Zr2N2S in #194
functional: Boltzmann equation in r2SCAN
ratio of coherence conductivity κc to total lattice thermal conductivity κL at 300 K (BTE with the r2SCAN functional): 0.73 %
anisotropy factor κ_lat(max)/κ_lat(min) at T = 300 K from the BTE with the r2SCAN meta-GGA: 1.92
minimum principal component of κph(300 K) from the BTE at the r²SCAN level: 11.65 W/(m K)
mean relative phonon linewidth at 300 K (BTE, r2SCAN): 0.81 %
direction-averaged lattice contribution to the thermal conductivity at 300 K from Boltzmann transport theory at the r2SCAN level: 18.78 W/(m K)

Ba3SeS2 in #164
functional: r2SCAN+rVV10
C11: 76.5 GPa
C12: 24.4 GPa
C13: 32.8 GPa
C33: 68.0 GPa
C44: 34.7 GPa
C14: 11.9 GPa

GdCoH6 in R-3m
functional: r²SCAN
me* (∥ ab): 0.74 m_0
electron effective mass along c: 0.78 m_0

Au3F8 in P21/c, (100) surface, ending in F over F, F and Au, from the bulk band edges
functional: HSE
surface IP: 9.24 eV

KPbMnCl6 in C2/c
functional: HSE
maximum absolute local magnetic moment on Mn (atomic-sphere integration): 3.74 μB

ZnMgSiO4 in #10
functional: GGA-PBEsol
ρ_calc: 4.782 g/cm^3
mean NN distance: 1.862 angstrom
unit-cell edge length a: 4.966 angstrom
b: 2.800 angstrom
lattice constant c: 9.079 angstrom
β (conventional cell): 90.46 degrees

Sn4GaIn15 in #123
functional: r²SCAN
free-carrier plasma frequency: 8.41 eV
root-mean-square Fermi velocity: 12.5 ×10⁵ m/s
ρλ: 9.30 ×10⁻¹⁶ Ω m²
plasma frequency along the direction where it is lowest: 8.14 eV
maximum plasma frequency: 8.54 eV
ρλ product along the best axis: 8.87 ×10⁻¹⁶ Ω m²

P63/mmc Re(10-10) on C2/c ZnSiO3(100)
functional: r2SCAN+rVV10
shortest interfacial contact distance: 2.23 angstrom
interface dipole potential: 0.956 eV

Zn3MgSe3Te in #156
functional: r²SCAN
lowest zone-centre optic mode frequency (negative when imaginary): 40.12 cm-1

V2CaO5 in #59, temperature: 300
functional: r2SCAN+U
r2SCAN+U BTE 4ph share of heat-carrying phonon scattering at T = 300 K: 7.5 %
phonon mean free path at 50% cumulative lattice thermal conductivity at 300 K (BTE, r2SCAN+U): 13.6 nm

BaN2H6S2 in #2
functional: HSE
theoretical Eg: 2.86 eV

Ge7Si9 in #8, P substitutional on Si (site 7 of 9), 3.7% P
functional: vdW-DF2
theoretical E_LUMO − E_HOMO: 0.000 eV